First-principles data

* orthorhombic Zr₆RhCu₅ (Cmmm, #65): r2SCAN meta-GGA electric field gradient (EFG) Vzz at rhodium nuclei -0.80 ×10²¹ V/m², EFG asymmetry parameter η at the Rh site 0.86
* tetragonal Sc₅RuGa₄ (P4/mmm, #123): r2SCAN meta-GGA electric field gradient (EFG) Vzz at ruthenium nuclei 3.64 ×10²¹ V/m², EFG asymmetry parameter η at the Ru site 0.00, Ru quadrupolar coupling magnitude 40.5 MHz, highest ν_NQR(Ru) 12.2 MHz
* triclinic AgHgAt₂ (P-1, #2): r2SCAN+rVV10 electric field gradient (EFG) Vzz at silver nuclei 1.54 ×10²¹ V/m², EFG asymmetry parameter η at the Ag site 0.58
* tetragonal Ba₃Fe₂O₇ (I4/mmm, #139): r2SCAN+U electric field gradient (EFG) Vzz at iron nuclei -3.32 ×10²¹ V/m², EFG asymmetry parameter η at the Fe site 0.00
* monoclinic Sc₂Fe₂GeSiC (Cm, #8): r2SCAN meta-GGA electric field gradient (EFG) Vzz at germanium nuclei 4.23 ×10²¹ V/m², EFG asymmetry parameter η at the Ge site 0.22, Ge quadrupolar coupling magnitude 20.1 MHz, highest ν_NQR(Ge) 3.33 MHz, electric field gradient (EFG) Vzz at silicon nuclei 2.33 ×10²¹ V/m², EFG asymmetry parameter η at the Si site 0.12
* orthorhombic MoCrFe (Imma, #74): r2SCAN meta-GGA electric field gradient (EFG) Vzz at molybdenum nuclei 0.58 ×10²¹ V/m², EFG asymmetry parameter η at the Mo site 0.07, Mo quadrupolar coupling magnitude 0.307 MHz, highest ν_NQR(Mo) 0.092 MHz, electric field gradient (EFG) Vzz at chromium nuclei -1.74 ×10²¹ V/m², EFG asymmetry parameter η at the Cr site 0.15
* rhombohedral Ba₂AgO₂F (R-3m, #166): r2SCAN meta-GGA electric field gradient (EFG) Vzz at silver nuclei -23.9 ×10²¹ V/m², EFG asymmetry parameter η at the Ag site 0.00, electric field gradient (EFG) Vzz at barium nuclei 21.0 ×10²¹ V/m², EFG asymmetry parameter η at the Ba site 0.00, Ba quadrupolar coupling magnitude 120 MHz, highest ν_NQR(Ba) 59.8 MHz
* TiV3Zn2C2 (P3m1): r2SCAN meta-GGA electric field gradient (EFG) Vzz at titanium nuclei 3.13 ×10²¹ V/m², EFG asymmetry parameter η at the Ti site 0.00, Ti quadrupolar coupling magnitude 18.7 MHz, highest ν_NQR(Ti) 4.01 MHz
* Y2Bi2O7 (Cm): r2SCAN meta-GGA electric field gradient (EFG) Vzz at yttrium nuclei 10.6 ×10²¹ V/m², EFG asymmetry parameter η at the Y site 0.85
* orthorhombic Sc₃ON₂ (Immm, #71): r2SCAN meta-GGA electric field gradient (EFG) Vzz at oxygen nuclei 0.45 ×10²¹ V/m², EFG asymmetry parameter η at the O site 0.54, O quadrupolar coupling magnitude 0.277 MHz, highest ν_NQR(O) 0.079 MHz, electric field gradient (EFG) Vzz at nitrogen nuclei -0.25 ×10²¹ V/m², EFG asymmetry parameter η at the N site 0.82
* monoclinic C₅H₇Cl₃O (P2₁/c, #14): r2SCAN+rVV10 electric field gradient (EFG) Vzz at oxygen nuclei -15.9 ×10²¹ V/m², EFG asymmetry parameter η at the O site 0.30, O quadrupolar coupling magnitude 9.84 MHz, highest ν_NQR(O) 2.90 MHz
* monoclinic C₁₆H₁₆BrNO₅ (P2₁, #4): r2SCAN+rVV10 electric field gradient (EFG) Vzz at nitrogen nuclei 9.76 ×10²¹ V/m², EFG asymmetry parameter η at the N site 0.83, N quadrupolar coupling magnitude 4.82 MHz, highest ν_NQR(N) 4.62 MHz, electric field gradient (EFG) Vzz at bromine nuclei 71.9 ×10²¹ V/m², EFG asymmetry parameter η at the Br site 0.09